Simulation summary

We ran PET-MAD-S 1.6 (machine-learned potential) on orthorhombic ordered Fr4Hf0.5Zr0.5Te4 in Amm2 and found that its volume of the unit cell (36 atoms) is 1912 Å³.
When tetragonal tin(IV) sulfide in I-42d is calculated with r²SCAN, the volume of the unit cell is 347.5 Å³ and the number of atoms in the cell is 12.
We ran HSE on trigonal CaRh2O6 in P-31m (remark: doubtful) and found that its volume of the unit cell (9 atoms) is 113.4 Å³.
When monoclinic Cs5PaO6 in C2/m is calculated with r2SCAN+rVV10, the volume of the unit cell (24 atoms) is 567.8 Å³ and the volume per atom is 23.66 Å³.
We ran r²SCAN on rhombohedral Y7B in R-3m and found that its volume of the unit cell (hexagonal axes, 24 atoms) is 739.7 Å³.
When GeSi3 in P-6m2 is calculated with GGA-PBEsol, the volume of the unit cell is 164.9 Å³ and the number of formula units Z is 2.
We ran MS-B86bl on YTi2Rh3 in P4/mmm and found that its volume of the unit cell is 99.33 Å³ and its number of formula units Z is 1.
We ran GGA-PBEsol on trigonal MnNiP2 in P-3m1 and found that its volume of the unit cell (4 atoms) is 48.67 Å³ and its volume per atom is 12.17 Å³.